Calculated properties

Ca2Pt6BP (Pmmn); r2SCAN; states at the Fermi level per eV per atom of its element (Ca 3d) 0.13; states at the Fermi level per eV per atom of its element (Pt 5d) 0.28; states at the Fermi level per eV per atom of its element (B 2p) 0.23; states at the Fermi level per eV per atom of its element (P 3p) 0.37
monoclinic La-Ag-In compound La$_4$Ag$_2$In$_5$ (P2/m); r2SCAN; states at the Fermi level per eV per atom of its element (La 5d) 1.16; states at the Fermi level per eV per atom of its element (La 4f) 0.12; states at the Fermi level per eV per atom of its element (Ag 4d) 0.047; states at the Fermi level per eV per atom of its element (In 5s) 0.043; states at the Fermi level per eV per atom of its element (In 5p) 0.51
orthorhombic VNiP (vanadium nickel phosphide) (Pnma); r2SCAN; states at the Fermi level per eV per atom of its element (V 3d) 0.96; states at the Fermi level per eV per atom of its element (Ni 3d) 0.37; states at the Fermi level per eV per atom of its element (P 3p) 0.099
cubic Ti-V-Al compound TiV$_2$Al (F$\bar{4}$3m); r2SCAN; states at the Fermi level per eV per atom of its element (Ti 3d) 0.58; states at the Fermi level per eV per atom of its element (V 3d) 1.04; states at the Fermi level per eV per atom of its element (Al 3p) 0.29
monoclinic Ba$_2$Pd$_6$AuP (barium palladium gold phosphide) (C2/m); r2SCAN; states at the Fermi level per eV per atom of its element (Ba 5d) 0.15; states at the Fermi level per eV per atom of its element (Pd 4d) 0.21; states at the Fermi level per eV per atom of its element (Au 5d) 0.079; states at the Fermi level per eV per atom of its element (P 3p) 0.55
B2 RhSc (Pm$\bar{3}$m); r2SCAN; states at the Fermi level per eV per atom of its element (Sc 3d) 0.20; states at the Fermi level per eV per atom of its element (Rh 4d) 0.22
monoclinic ordered In$_{0.6}$Ga$_{0.4}$ (C2/c); r2SCAN; states at the Fermi level per eV per atom of its element (In 5s) 0.094; states at the Fermi level per eV per atom of its element (In 5p) 0.27; states at the Fermi level per eV per atom of its element (Ga 4s) 0.064; states at the Fermi level per eV per atom of its element (Ga 4p) 0.34
tetragonal In-Sn compound In$_3$Sn (P4/mmm); r2SCAN; states at the Fermi level per eV per atom of its element (In 5s) 0.15; states at the Fermi level per eV per atom of its element (In 5p) 0.27; states at the Fermi level per eV per atom of its element (Sn 5s) 0.084; states at the Fermi level per eV per atom of its element (Sn 5p) 0.51
monoclinic Fe$_2$Al$_3$Si$_3$ (iron aluminum silicide) (P2$_1$/c); r2SCAN; states at the Fermi level per eV per atom of its element (Fe 3d) 0.49; states at the Fermi level per eV per atom of its element (Al 3p) 0.089; states at the Fermi level per eV per atom of its element (Si 3p) 0.12
Ti5CoSb2 (I4/mcm); r2SCAN; states at the Fermi level per eV per atom of its element (Ti 3d) 1.20; states at the Fermi level per eV per atom of its element (Co 3d) 0.67; states at the Fermi level per eV per atom of its element (Sb 5s) 0.010; states at the Fermi level per eV per atom of its element (Sb 5p) 0.072
hexagonal Nb$_4$InGaB$_2$ (niobium indium gallium boride) (P$\bar{6}$m2); r2SCAN; states at the Fermi level per eV per atom of its element (Nb 4d) 0.48; states at the Fermi level per eV per atom of its element (In 5s) 0.006; states at the Fermi level per eV per atom of its element (In 5p) 0.080; states at the Fermi level per eV per atom of its element (Ga 4s) 0.006; states at the Fermi level per eV per atom of its element (Ga 4p) 0.15; states at the Fermi level per eV per atom of its element (B 2p) 0.026
hexagonal BaMn$_3$As$_3$ (barium manganese arsenide) (P6$_3$/m); r2SCAN; states at the Fermi level per eV per atom of its element (Ba 5d) 0.076; states at the Fermi level per eV per atom of its element (Mn 3d) 0.21; states at the Fermi level per eV per atom of its element (As 4s) 0.009; states at the Fermi level per eV per atom of its element (As 4p) 0.15